Simulation summary

According to r2SCAN meta-GGA, the ordered In0.125Ga0.875N(021) surface (Cm, no. 8) has a surface energy σ of 1.74 J/m^2. At the r2SCAN+U level, the CaGeN2(012) surface (P2_12_12_1, no. 19) shows a surface energy σ of 1.61 J/m^2. At the r2SCAN meta-GGA level, the (001) surface of RuGa2 (Fddd) (ending in RuGa2 over RuGa2) shows a surface energy σ of 1.81 J/m^2. According to r2SCAN meta-GGA, the Bi2Ge2S5(201) surface (Pnma, no. 62) (remark: may be polar) has a surface energy σ of 0.20 J/m^2. At the r2SCAN meta-GGA level, the (01-12) surface of Mg2Sc3AlS8 (R-3m) shows a surface energy σ of 0.61 J/m^2. At the r2SCAN+rVV10 level, the Ag2HgS4Sn(110) surface (I-42m, no. 121) (a half layer of Ag termination above S) shows a surface energy σ of 0.52 J/m^2. According to optB88-vdW, the ordered Sr0.375Ca0.625(11-20) surface (R-3m, no. 166) (4.0 Å thin film) (remark: doubtful: it includes the strain energy of another functional's geometry) has a surface energy σ of 0.50 J/m^2. According to r2SCAN meta-GGA, the C4HfNbTi2(010) surface (Cm, no. 8) (6.3 Å thin film) has a surface energy σ of 3.58 J/m^2. According to DFT (PBEsol), the NiRhSb2Sr(100) surface (P4/nmm, no. 129) (6.7 Å thin film) has a surface energy σ of 0.89 J/m^2. At the r2SCAN meta-GGA level, the (10-3) surface of Ra2TiO4 (P21/c) shows a surface energy σ of 0.67 J/m^2. At the r2SCAN meta-GGA level, the Mo2Ti(10-11) surface (P-3m1, no. 164) (8.9 Å thin film) shows a surface energy σ of 2.77 J/m^2. At the DFT (PBEsol) level, the CaSrTl(102) surface (Pnma, no. 62) shows a surface energy σ of 0.61 J/m^2. According to DFT (PBEsol), the Co3GaZr2(20-21) surface (P6_3/mmc, no. 194) (spin-restricted) has a surface energy σ of 2.38 J/m^2. At the HSE06 hybrid DFT level, the Ge2Ru2Sr(010) surface (Fddd, no. 70) (7.8 Å thin film) (remark: doubtful: it includes the strain energy of another functional's geometry) shows a surface energy σ of 1.75 J/m^2. At the r2SCAN+rVV10 level, the Ca2LaZn(100) surface (I4/mmm, no. 139) shows a surface energy σ of 0.78 J/m^2. At the r2SCAN meta-GGA level, the Au2BeSiTe4(001) surface (I-4, no. 82) (remark: may be polar) shows a surface energy σ of 0.29 J/m^2. According to DFT (PBEsol), the (001) surface of Nb3WMo2 (Imma) (20.3 Å film) has a surface energy σ of 2.94 J/m^2. According to r2SCAN meta-GGA, the AgAl(100) surface (P4/nmm, no. 129) (7.1 Å thin film) has a surface energy σ of 1.05 J/m^2. According to r2SCAN meta-GGA, the (10-10) surface of MgCdSeS (P3m1) has a surface energy σ of 0.44 J/m^2. At the r2SCAN meta-GGA level, the (100) surface of Fe3CoAl4 (P4/mmm) shows a surface energy σ of 2.17 J/m^2. According to r2SCAN meta-GGA, the (20-3) surface of Nb5TcNi2B6 (Cm) (no spin) has a surface energy σ of 3.33 J/m^2. At the r2SCAN meta-GGA level, the B3Co2Fe3(112) surface (I-42m, no. 121) shows a surface energy σ of 2.46 J/m^2.